First-principles data

Formula & Space group & System & Functional & Remark & Result \\
\hline
m-HfO2 & - & In(Hf)-F(O) & PBE0 & - & transition level above valence band (+1/0) 0.71 eV; transition level above valence band (0/-2) 5.63 eV \\
Sm2W3Si4 & P21/c & - & r2SCAN meta-GGA & - & shear modulus 104 GPa; Young's modulus 259 GPa \\
Ca2FePt4Ge3 & P-4m2 & - & r2SCAN meta-GGA & - & electrons per atom (filled shells, Fe 3d) 6.6; band centre from the Fermi level (filled shells, Fe 3d) -3.21 eV; electrons per atom (filled shells, Pt 5d) 9.1; band centre from the Fermi level (filled shells, Pt 5d) -3.97 eV; electrons per atom (filled shells, Ge 4s) 1.5; band centre from the Fermi level (filled shells, Ge 4s) -9.32 eV \\
Hf3CuZn2 & P4/mmm & - & r2SCAN meta-GGA & metallic, and in good metals electrons carry most of the heat & bulk over shear modulus 2.71; longitudinal sound speed 4.03 km/s; transverse sound speed 2.00 km/s; mean sound speed 2.25 km/s; Debye temperature 259 K; minimum lattice thermal conductivity 0.67 W/(m K) \\
HgZn3STe3 & P3m1 & Hg(Zn)^{0} (next to 3 S and 1 Te), supercell of 32 atoms & r2SCAN meta-GGA & - & mean outward shift of the defect site's first shell of neighbours 0.166 Å; largest shift of a host atom 0.185 Å \\
CaLa2Ni4Ga2 & C2/m & (001) surface, slab thickness = 8.0 Å & PET-OMat-S (machine-learned potential) & - & surface energy 0.86 J/m² \\
As2SSe2 & R-3m & +1.5% biaxial strain in the (0001) plane & r²SCAN+D3(BJ) & - & lowest optical phonon at the zone centre (negative if imaginary) 23.50 cm⁻¹ \\
LaNiIrAs2 & P4/nmm & (100) surface, spin polarisation off & r2SCAN meta-GGA & - & surface energy 0.96 J/m² \\
α-quartz-type GaAsO4 & - & Ga(i) & r²SCAN with HSE06 band edges & further charges may be stable & transition level above valence band (+3/+2) 3.02 eV; transition level below conduction band (+3/+2) 2.39 eV; transition level above valence band (+2/+1) 3.14 eV; transition level below conduction band (+2/+1) 2.27 eV; transition level above valence band (+1/0) 5.25 eV; transition level below conduction band (+1/0) 0.16 eV \\
B2O3 & C2 & - & HSE06 hybrid DFT & - & theoretical least direct gap 7.62 eV \\
In3GaP4 & P-43m & - & r2SCAN meta-GGA & - & formation energy -0.40 eV per atom \\
Au2Sb2TeSe & P-1 & - & HSE06 hybrid DFT & - & theoretical least direct gap 0.57 eV \\
ZrTiMn4 & - & (10-10) film, thickness of about 12 Å, with substitution of the outermost Mn by Fe & r2SCAN meta-GGA & doubtful & net magnetic moment 0.89 μB per atom \\
CsIrHF6 & P1 & - & r2SCAN meta-GGA & - & theoretical band gap 0.65 eV \\
LaBi2O4F & P4/mmm & - & r2SCAN meta-GGA & - & field gradient Vzz (F) -1.59 ×10²¹ V/m²; field gradient's asymmetry (F) 0.00 \\
La7Co2Ag2 & Imm2 & - & r2SCAN meta-GGA & - & permittivity at 633 nm (ε1) -8.7; permittivity at 633 nm (ε2) 21 \\
Sc5Ru4Hg & P4/mmm & - & r2SCAN meta-GGA & - & mean Bader charge (Sc) 1.49 e; mean Bader charge (Ru) -1.59 e; mean Bader charge (Hg) -1.10 e \\
ZrRh4In3 & I4/mmm & - & r2SCAN meta-GGA & - & mean Bader charge (Zr) 1.72 e; mean Bader charge (Rh) -0.85 e; mean Bader charge (In) 0.56 e \\
Nd3CuSiS7 & P63 & - & r2SCAN meta-GGA & - & field gradient Vzz (Cu) 8.36 ×10²¹ V/m²; field gradient's asymmetry (Cu) 0.00; quadrupole coupling size (Cu) 44.5 MHz; highest NQR line (Cu) 22.2 MHz; field gradient Vzz (Si) -0.93 ×10²¹ V/m²; field gradient's asymmetry (Si) 0.00 \\
α-TiPt & - & - & DFT (PBEsol) & - & lowest optical phonon at the zone centre (negative if imaginary) 70.86 cm⁻¹ \\
Sb4Se3S3 & Pmc21 & S(i), at the chemical potential limit most favorable to the defect & r²SCAN+rVV10 with HSE06 band edges & - & formation energy with Fermi level at valence band top (charge +2) 0.08 eV; formation energy with Fermi level at valence band top (charge +1) 0.67 eV; formation energy with Fermi level at valence band top (charge 0) 1.00 eV; formation energy with Fermi level at valence band top (charge -1) 2.62 eV; formation energy with Fermi level at valence band top (charge -2) 3.17 eV \\
La3RuZn & P-1 & - & r2SCAN meta-GGA & - & quadrupole coupling size (Zn) 3.65 MHz; highest NQR line (Zn) 0.997 MHz \\
SrIr2P2 & P3221 & - & HSE06 + spin-orbit coupling & - & undoped Seebeck coefficient with scattering by density of states (300 K) -180 μV/K; undoped Seebeck coefficient with scattering by density of states (600 K) -109 μV/K; undoped Seebeck coefficient with scattering by density of states (900 K) -90 μV/K \\
Zr3Tc2Ag & P4/mmm & - & r²SCAN+rVV10 & - & density 8.67 g/cm³; energy above competing phases -36 meV/atom; cohesive energy 6.08 eV/atom; states at Fermi level 0.61 per eV per atom \\
LaV3SiBi & Pmmn & - & r2SCAN meta-GGA & - & formation energy -0.69 eV per atom \\
Ba2MgZn4Ge3 & P-4m2 & - & r2SCAN meta-GGA & - & volume 22.2 Å³ per atom \\
Sn3Se2Cl2 & C2/m & - & r²SCAN+rVV10 & - & theoretical band gap 0.72 eV \\
Hf2ZrGa3 & Cmmm & biaxially strained by +1.5% in the (001) plane & HSE06 hybrid DFT & - & density of states within about 0.2 eV of the Fermi level 0.538 states/eV per atom; energy relative to the unstrained cell 5.150 meV/atom; mean in-plane stress, positive in tension 2.779 GPa \\
Mn5Co3 & Cmmm & - & r2SCAN meta-GGA & - & bulk modulus 145 GPa \\
CoMn3N4 & Pm-3m & - & r2SCAN meta-GGA & - & formation energy -0.38 eV per atom \\
I-42d CdSnP2(100) on Fm-3m CaS(100) & - & - & r²SCAN+rVV10 with HSE06 band edges & - & valence offset (film less substrate) 0.07 eV; conduction offset (film less substrate) -2.12 eV \\
KNi2S3 & R-3m & - & r2SCAN meta-GGA & - & energy above hull 13 meV/atom; cohesive energy 3.92 eV/atom; density 3.45 g/cm³ \\